{"compound": "Ti2Y2O5Se2", "space_group": "I4/mmm", "system": "positive charge carriers (holes)", "method": "r2SCAN+SOC", "remark": "The undoped crystal's own electrons and holes change the coefficient by 10 μV/K or more up to 10¹⁹ per cm³ at 600 K and up to 10²⁰ at 900 K, and the second set's often at heavier doping and lower temperature too. Those values, of which some even have their sign reversed, hang on the gap, and on giving electrons and holes the same relaxation time. r2SCAN usually makes a gap too narrow. HSE06 gives these bands a gap of 1.13 eV", "thermopower at 900 K for a doping level of 1e+18 cm⁻³ [μV/K]": -63, "thermopower at 900 K for a doping level of 1e+19 cm⁻³ [μV/K]": 24, "thermopower at 900 K for a doping level of 1e+20 cm⁻³ [μV/K]": 236, "thermopower at 900 K for a doping level of 1e+21 cm⁻³ [μV/K]": 146}
{"compound": "InMo3Se3", "space_group": "P63/m", "system": "electrons", "method": "HSE06+SOC", "thermopower at 900 K for a doping level of 1e+18 cm⁻³ [μV/K]": -1, "thermopower at 900 K for a doping level of 1e+19 cm⁻³ [μV/K]": -1, "thermopower at 900 K for a doping level of 1e+20 cm⁻³ [μV/K]": -1, "thermopower at 900 K for a doping level of 1e+21 cm⁻³ [μV/K]": -25}
{"compound": "Be2TlF5", "space_group": "C2/c", "system": "positive charge carriers (holes)", "method": "r2SCAN+SOC", "thermopower at 900 K for a doping level of 1e+18 cm⁻³ [μV/K]": 847, "thermopower at 900 K for a doping level of 1e+19 cm⁻³ [μV/K]": 649, "thermopower at 900 K for a doping level of 1e+20 cm⁻³ [μV/K]": 450, "thermopower at 900 K for a doping level of 1e+21 cm⁻³ [μV/K]": 249}
{"compound": "HfMgN2", "space_group": "R-3m", "system": "conduction electrons", "method": "r2SCAN+SOC", "thermopower at 900 K for a doping level of 1e+18 cm⁻³ [μV/K]": -636, "thermopower at 900 K for a doping level of 1e+19 cm⁻³ [μV/K]": -438, "thermopower at 900 K for a doping level of 1e+20 cm⁻³ [μV/K]": -245, "thermopower at 900 K for a doping level of 1e+21 cm⁻³ [μV/K]": -89}
{"compound": "BiLu3O3", "space_group": "C2/m", "system": "positive charge carriers (holes)", "method": "HSE06+SOC", "thermopower at 900 K for a doping level of 1e+18 cm⁻³ [μV/K]": 317, "thermopower at 900 K for a doping level of 1e+19 cm⁻³ [μV/K]": 322, "thermopower at 900 K for a doping level of 1e+20 cm⁻³ [μV/K]": 237, "thermopower at 900 K for a doping level of 1e+21 cm⁻³ [μV/K]": 66}
{"compound": "Ag2HgSnSe2S2", "space_group": "Fmm2", "system": "holes", "method": "r2SCAN+SOC", "remark": "The undoped crystal's own electrons and holes change the coefficient by 10 μV/K or more up to 10¹⁹ per cm³ at 300 K, up to 10²⁰ at 600 K and up to 10²⁰ at 900 K, and the second set's often at heavier doping and lower temperature too. Those values, of which some even have their sign reversed, hang on the gap, and on giving electrons and holes the same relaxation time. r2SCAN usually makes a gap too narrow. HSE06 gives these bands a gap of 0.59 eV", "thermopower at 900 K for a doping level of 1e+18 cm⁻³ [μV/K]": -47, "thermopower at 900 K for a doping level of 1e+19 cm⁻³ [μV/K]": -6, "thermopower at 900 K for a doping level of 1e+20 cm⁻³ [μV/K]": 236, "thermopower at 900 K for a doping level of 1e+21 cm⁻³ [μV/K]": 164}
{"compound": "BaCa2As2O8", "space_group": "R-3", "system": "conduction electrons", "method": "r2SCAN+SOC", "thermopower at 900 K for a doping level of 1e+18 cm⁻³ [μV/K]": -537, "thermopower at 900 K for a doping level of 1e+19 cm⁻³ [μV/K]": -340, "thermopower at 900 K for a doping level of 1e+20 cm⁻³ [μV/K]": -158}
{"compound": "TbS2", "space_group": "P21/c", "system": "conduction electrons", "method": "r2SCAN+SOC", "remark": "The undoped crystal's own electrons and holes change the coefficient by 10 μV/K or more up to 10¹⁸ per cm³ at 600 K and up to 10¹⁹ at 900 K, and the second set's often at heavier doping and lower temperature too. Those values hang on the gap, and on giving electrons and holes the same relaxation time. r2SCAN usually makes a gap too narrow. In the DFT code and without spin-orbit coupling, HSE06 gives these bands a gap of 1.06 eV", "thermopower at 900 K for a doping level of 1e+18 cm⁻³ [μV/K]": -56, "thermopower at 900 K for a doping level of 1e+19 cm⁻³ [μV/K]": -291, "thermopower at 900 K for a doping level of 1e+20 cm⁻³ [μV/K]": -140}
{"compound": "Mg2BaLi2Ge2", "space_group": "R-3m", "system": "conduction electrons", "method": "HSE06+SOC", "thermopower at 900 K for a doping level of 1e+18 cm⁻³ [μV/K]": -47, "thermopower at 900 K for a doping level of 1e+19 cm⁻³ [μV/K]": -52, "thermopower at 900 K for a doping level of 1e+20 cm⁻³ [μV/K]": -96, "thermopower at 900 K for a doping level of 1e+21 cm⁻³ [μV/K]": -80}
{"compound": "SnO", "space_group": "Cmce", "system": "conduction electrons", "method": "HSE06+SOC", "thermopower at 900 K for a doping level of 1e+18 cm⁻³ [μV/K]": -626, "thermopower at 900 K for a doping level of 1e+19 cm⁻³ [μV/K]": -429, "thermopower at 900 K for a doping level of 1e+20 cm⁻³ [μV/K]": -237, "thermopower at 900 K for a doping level of 1e+21 cm⁻³ [μV/K]": -91}
{"compound": "pyrochlore Lu2Ti2O7", "space_group": "Fd-3m", "system": "electrons", "method": "r2SCAN+SOC", "thermopower at 900 K for a doping level of 1e+18 cm⁻³ [μV/K]": -790, "thermopower at 900 K for a doping level of 1e+19 cm⁻³ [μV/K]": -592, "thermopower at 900 K for a doping level of 1e+20 cm⁻³ [μV/K]": -397, "thermopower at 900 K for a doping level of 1e+21 cm⁻³ [μV/K]": -222}
{"compound": "TlIO4", "space_group": "I41/a", "system": "positive charge carriers (holes)", "method": "r2SCAN+SOC", "thermopower at 900 K for a doping level of 1e+18 cm⁻³ [μV/K]": 818, "thermopower at 900 K for a doping level of 1e+19 cm⁻³ [μV/K]": 619, "thermopower at 900 K for a doping level of 1e+20 cm⁻³ [μV/K]": 420, "thermopower at 900 K for a doping level of 1e+21 cm⁻³ [μV/K]": 220}
{"compound": "zinc-blende BeSe", "space_group": "F-43m", "system": "holes", "method": "HSE06+SOC", "thermopower at 900 K for a doping level of 1e+18 cm⁻³ [μV/K]": 652, "thermopower at 900 K for a doping level of 1e+19 cm⁻³ [μV/K]": 454, "thermopower at 900 K for a doping level of 1e+20 cm⁻³ [μV/K]": 264, "thermopower at 900 K for a doping level of 1e+21 cm⁻³ [μV/K]": 115}
{"compound": "Mg3LaAs3", "space_group": "P63/mmc", "system": "conduction electrons", "method": "HSE06+SOC", "thermopower at 900 K for a doping level of 1e+18 cm⁻³ [μV/K]": -666, "thermopower at 900 K for a doping level of 1e+19 cm⁻³ [μV/K]": -476, "thermopower at 900 K for a doping level of 1e+20 cm⁻³ [μV/K]": -281, "thermopower at 900 K for a doping level of 1e+21 cm⁻³ [μV/K]": -104}
{"compound": "SnZnCu2TeSe3", "space_group": "Cm", "system": "positive charge carriers (holes)", "method": "r2SCAN+SOC", "remark": "The undoped crystal's own electrons and holes change the coefficient by 10 μV/K or more up to 10¹⁹ per cm³ at 300 K, up to 10²⁰ at 600 K and up to 10²⁰ at 900 K, and the second set's often at heavier doping and lower temperature too. Those values, of which some even have their sign reversed, hang on the overlap, and on giving electrons and holes the same relaxation time. r2SCAN can close a real gap. HSE06 gives these bands a gap of 0.48 eV", "thermopower at 900 K for a doping level of 1e+18 cm⁻³ [μV/K]": -37, "thermopower at 900 K for a doping level of 1e+19 cm⁻³ [μV/K]": -23, "thermopower at 900 K for a doping level of 1e+20 cm⁻³ [μV/K]": 108, "thermopower at 900 K for a doping level of 1e+21 cm⁻³ [μV/K]": 139}
{"compound": "shirokshinite (Mg2NaKSi4O10F2)", "system": "conduction electrons", "method": "r2SCAN+SOC", "thermopower at 900 K for a doping level of 1e+18 cm⁻³ [μV/K]": -547, "thermopower at 900 K for a doping level of 1e+19 cm⁻³ [μV/K]": -350, "thermopower at 900 K for a doping level of 1e+20 cm⁻³ [μV/K]": -165}
{"compound": "AsSeS", "space_group": "C2/m", "system": "conduction electrons", "method": "r2SCAN+SOC", "remark": "The undoped crystal's own electrons and holes change the coefficient by 10 μV/K or more up to 10¹⁹ per cm³ at 600 K and up to 10²⁰ at 900 K, and the second set's often at heavier doping and lower temperature too. Those values hang on the gap, and on giving electrons and holes the same relaxation time. r2SCAN usually makes a gap too narrow. HSE06 gives these bands a gap of 0.69 eV", "thermopower at 900 K for a doping level of 1e+18 cm⁻³ [μV/K]": -34, "thermopower at 900 K for a doping level of 1e+19 cm⁻³ [μV/K]": -91, "thermopower at 900 K for a doping level of 1e+20 cm⁻³ [μV/K]": -185, "thermopower at 900 K for a doping level of 1e+21 cm⁻³ [μV/K]": -73}
{"compound": "Sc2O2Se", "space_group": "P63/mmc", "system": "holes", "method": "r2SCAN+SOC", "thermopower at 900 K for a doping level of 1e+18 cm⁻³ [μV/K]": 628, "thermopower at 900 K for a doping level of 1e+19 cm⁻³ [μV/K]": 431, "thermopower at 900 K for a doping level of 1e+20 cm⁻³ [μV/K]": 243, "thermopower at 900 K for a doping level of 1e+21 cm⁻³ [μV/K]": 104}
{"compound": "K2PdCl4", "space_group": "P4/mmm", "system": "electrons", "method": "r2SCAN+SOC", "thermopower at 900 K for a doping level of 1e+18 cm⁻³ [μV/K]": -701, "thermopower at 900 K for a doping level of 1e+19 cm⁻³ [μV/K]": -504, "thermopower at 900 K for a doping level of 1e+20 cm⁻³ [μV/K]": -307, "thermopower at 900 K for a doping level of 1e+21 cm⁻³ [μV/K]": -120}
{"compound": "VSr2N3", "space_group": "Cmce", "system": "conduction electrons", "method": "r2SCAN+SOC", "thermopower at 900 K for a doping level of 1e+18 cm⁻³ [μV/K]": -664, "thermopower at 900 K for a doping level of 1e+19 cm⁻³ [μV/K]": -466, "thermopower at 900 K for a doping level of 1e+20 cm⁻³ [μV/K]": -272, "thermopower at 900 K for a doping level of 1e+21 cm⁻³ [μV/K]": -101}
{"compound": "PrKS2", "space_group": "R-3m", "system": "conduction electrons", "method": "r2SCAN+SOC", "thermopower at 900 K for a doping level of 1e+18 cm⁻³ [μV/K]": -683, "thermopower at 900 K for a doping level of 1e+19 cm⁻³ [μV/K]": -485, "thermopower at 900 K for a doping level of 1e+20 cm⁻³ [μV/K]": -290, "thermopower at 900 K for a doping level of 1e+21 cm⁻³ [μV/K]": -120}
{"compound": "Sr5Si3", "space_group": "I4/mcm", "system": "positive charge carriers (holes)", "method": "HSE06+SOC", "thermopower at 900 K for a doping level of 1e+18 cm⁻³ [μV/K]": 1, "thermopower at 900 K for a doping level of 1e+19 cm⁻³ [μV/K]": 3, "thermopower at 900 K for a doping level of 1e+20 cm⁻³ [μV/K]": 14, "thermopower at 900 K for a doping level of 1e+21 cm⁻³ [μV/K]": 53}
{"compound": "HfCa2S4", "space_group": "Cmmm", "system": "positive charge carriers (holes)", "method": "HSE06+SOC", "thermopower at 900 K for a doping level of 1e+18 cm⁻³ [μV/K]": 732, "thermopower at 900 K for a doping level of 1e+19 cm⁻³ [μV/K]": 534, "thermopower at 900 K for a doping level of 1e+20 cm⁻³ [μV/K]": 343, "thermopower at 900 K for a doping level of 1e+21 cm⁻³ [μV/K]": 177}
{"compound": "AlGaAg2Te4", "space_group": "I-4", "system": "positive charge carriers (holes)", "method": "HSE06+SOC", "thermopower at 900 K for a doping level of 1e+18 cm⁻³ [μV/K]": 614, "thermopower at 900 K for a doping level of 1e+19 cm⁻³ [μV/K]": 417, "thermopower at 900 K for a doping level of 1e+20 cm⁻³ [μV/K]": 235, "thermopower at 900 K for a doping level of 1e+21 cm⁻³ [μV/K]": 93}